DFT results

[DFT-r2SCAN] orthorhombic LaTaO4: cell volume (24 atoms) = 328.3 Å³, volume per atom = 13.68 Å³
[r²SCAN+rVV10] Cs3P7 (P41): unit-cell volume = 1354 Å³, number of formula units Z = 4, volume per atom = 33.85 Å³
[PET-OMat-S (machine-learned potential)] La3CoSn (Pm-3m): conventional cell volume = 149.0 Å³, number of formula units Z = 1
[revTPSS] β-tin Ge (I41/amd): volume of the conventional unit cell (4 atoms) = 70.72 Å³
[PET-OMat-S (machine-learned potential)] HfCoCuAl (Pmm2): cell volume V (Z = 1) = 58.70 Å³
[DFT-r2SCAN] MgZn3O4 (P3m1): unit cell volume = 94.88 Å³, number of formula units Z = 1
[DFT-r2SCAN] LiZrPd (P4/nmm): cell volume V (Z = 2) = 105.2 Å³
[DFT-r2SCAN] Ru2MnGe (P4/mmm): unit cell volume = 53.32 Å³, number of atoms in the cell = 4
[PET-OMAD-S (machine-learned potential)] ZrTaTi2Si4 (Pmmm): volume of the conventional unit cell = 122.9 Å³, number of formula units Z = 1
[MACE-MPA-0+D3(BJ) (machine-learned potential)] Sn4S6TeSe (R3m): unit-cell volume (hexagonal axes, 36 atoms) = 872.7 Å³, volume per atom = 24.24 Å³
[DFT-PBEsol] HfSnS4 (Cmmm): unit cell volume = 269.9 Å³, number of formula units Z = 2
[r²SCAN+rVV10] V(SO4)2Cl (C2/m): cell volume = 325.7 Å³, number of formula units Z = 2
[PET-OMAD-S (machine-learned potential)] wurtzite SiC: unit-cell volume (Z = 2) = 41.42 Å³
[PET-MAD-S 1.6+D3(BJ) (machine-learned potential)] CdTeMoO6 (P-421m): unit cell volume (Z = 2) = 249.0 Å³
[PET-OMat-S (machine-learned potential)] Ir3Se2Te4 (C2/m): conventional cell volume = 414.6 Å³, number of formula units Z = 2
[MACE-MPA-0 (machine-learned potential)] AlIn2GaS6 (R3): unit cell volume (hexagonal axes) = 610.0 Å³, number of formula units Z = 3
[r²SCAN+rVV10] orthorhombic perovskite KNbO3: volume of the conventional unit cell (Z = 2) = 128.7 Å³
[DFT-r2SCAN] Hf2Zr2CN3 (P4/mmm): conventional cell volume = 96.43 Å³, number of atoms in the cell = 8
[MS0] Ti2MoGa2 (C2/m): cell volume = 155.3 Å³, number of formula units Z = 2
[PET-OMat-S (machine-learned potential)] TaMoN2 (P-6): unit cell volume (12 atoms) = 134.0 Å³, volume per atom = 11.17 Å³
[MACE-MPA-0 (machine-learned potential)] Mn2Al2PbGe (P4mm): cell volume V (Z = 1) = 101.6 Å³
[DFT-r2SCAN] Ba3In2Ge4 (C2/m): cell volume = 527.5 Å³, number of atoms in the cell = 18, volume per atom = 29.30 Å³
[r²SCAN+rVV10] Fe2CoPt2Ni (P4mm): unit-cell volume (Z = 1) = 76.72 Å³
[DFT-r2SCAN] hcp Zn (P63/mmc): volume of the unit cell = 28.23 Å³, number of atoms in the cell = 2
[rMS-RPBEl] AlNb2Mo (Immm): conventional cell volume = 134.7 Å³, number of formula units Z = 2
[PET-MAD-S 1.6 (machine-learned potential)] Ta3MoAs3P (Cm): unit cell volume (Z = 2) = 266.4 Å³
[HSE06+D3] H8TiP2F6 (P-3m1): unit cell volume (Z = 1) = 186.2 Å³, volume per atom = 10.95 Å³
[DFT-r2SCAN] CsErTe2 (R-3m) (remark: not the ground state; doubtful: the cell isn't fully relaxed): unit cell volume (hexagonal axes, Z = 3) = 476.8 Å³, volume per atom = 39.73 Å³
[PET-OMat-S+D3(BJ) (machine-learned potential)] Sr2InTaO6 (C2/m): unit cell volume (Z = 2) = 271.9 Å³
[DFT-PBEsol] La9Pd2Pt4 (P1): unit cell volume = 400.5 Å³, number of atoms in the cell = 15, volume per atom = 26.70 Å³
[r²SCAN+rVV10] TiSiOF6 (P21): volume of the unit cell = 949.0 Å³, number of atoms in the cell = 72, volume per atom = 13.18 Å³
[rev-vdW-DF2] Ga2SeS (P2/m): volume of the conventional unit cell = 187.9 Å³, number of formula units Z = 2, volume per atom = 23.49 Å³